DFT results

DFT-r2SCAN predicts that PbTeO3 (P41) has a shear modulus of 21 GPa and a Young's modulus of 53 GPa.